crystal & space group & method & result \\
\hline
GaZnAu2Ba & I-4m2 & TM & conventional cell volume 222.6 Å³; number of formula units Z 2 \\
quartz-type BAsO4 & P3121 & GGA-PBE & conventional cell volume (Z = 3) 194.9 Å³ \\
Cr4Sr5O9 & I-4m2 & r²SCAN & conventional cell volume (Z = 2) 524.9 Å³; volume per atom 14.58 Å³ \\
LaThIr6B4 & P6/mmm & r²SCAN & conventional cell volume 167.2 Å³; number of formula units Z 1 \\
Tb3MnB7 & Cmcm & GGA-PBE & conventional cell volume (Z = 4) 509.5 Å³ \\
In3B2As5 & Imm2 & r²SCAN & conventional cell volume 433.5 Å³; number of atoms in the cell 20; volume per atom 21.67 Å³ \\
TiSiO4 & F-43m & r²SCAN & conventional cell volume 491.1 Å³; number of formula units Z 4; volume per atom 20.46 Å³ \\
Rb2SrZn2Se2S2 & Cm & r²SCAN & conventional cell volume (Z = 2) 506.8 Å³ \\
SnAs2S2 & R-3m & r²SCAN+rVV10 & conventional cell volume (hexagonal axes) 364.9 Å³; number of formula units Z 3; volume per atom 24.33 Å³ \\
GeSn2N4 & Pm & GGA-PBE & conventional cell volume (14 atoms) 217.4 Å³ \\
Pd2InAl & P63/mmc & LDA & conventional cell volume 129.3 Å³; number of formula units Z 2 \\
AlGa3P4 & R3m & SevenNet-0 (machine-learned potential) & conventional cell volume (hexagonal axes) 1002 Å³; number of formula units Z 6 \\
NiIrRu & P3m1 & GGA-PBE & conventional cell volume 39.81 Å³; number of formula units Z 1 \\
AlScLa2O6 & I4/m & GGA-PBE & conventional cell volume 245.0 Å³; number of atoms in the cell 20; volume per atom 12.25 Å³ \\
Ag2GeSe2Te & Imm2 & HSE & conventional cell volume (12 atoms) 334.7 Å³ \\
SnTiBa2S6 & Fm-3m & r²SCAN & conventional cell volume 955.3 Å³; number of formula units Z 4; volume per atom 23.88 Å³ \\
Mg26O25 & Pmmm & r²SCAN & conventional cell volume 565.1 Å³; number of formula units Z 1 \\
La5BaP6 & C2/m & r²SCAN+rVV10 & conventional cell volume (24 atoms) 688.1 Å³ \\
Ir5In & P-62m & LDA & conventional cell volume (6 atoms) 88.90 Å³ \\
Ba2Ca5LaRu & Cmcm & r²SCAN & conventional cell volume 1526 Å³; number of formula units Z 4 \\
GaSb-I & - & optB86b-vdW & conventional cell volume 234.2 Å³; number of formula units Z 4; volume per atom 29.27 Å³ \\
Pd7LiAs2 & I4/mmm & r²SCAN & conventional cell volume (Z = 2) 316.4 Å³; volume per atom 15.82 Å³ \\
Mg6ZnSe7 & R-3m & PW91 & conventional cell volume (hexagonal axes, 42 atoms) 879.4 Å³ \\
HgZn2SbI3 & Pm & HSE & conventional cell volume 272.5 Å³; number of atoms in the cell 7 \\
Au3La3Sb4 & I-43d & r²SCAN+rVV10 & conventional cell volume 1048 Å³; number of atoms in the cell 40 \\
FeRuV2 & P4/mmm & GGA-PBEsol & conventional cell volume 49.35 Å³; number of formula units Z 1 \\
Mo2Si & P6222 & GGA-PBEsol & conventional cell volume 256.3 Å³; number of atoms in the cell 18; volume per atom 14.24 Å³ \\
Ru2Ta3O10 & P42/mnm & r²SCANh & conventional cell volume (Z = 2) 337.8 Å³; volume per atom 11.26 Å³ \\
Hg2AgI5 & P1 & GGA-PBEsol & conventional cell volume 328.6 Å³; number of atoms in the cell 8 \\
B1 TaC & - & LDA & conventional cell volume 86.27 Å³; number of formula units Z 4; volume per atom 10.78 Å³ \\
Sc2V2O7 & C2/m & r²SCAN & conventional cell volume (Z = 2) 279.4 Å³ \\
AgLuK2I6 & Fm-3m & PET-OMAD-S+D3(BJ) (machine-learned potential) & conventional cell volume (Z = 4) 1535 Å³ \\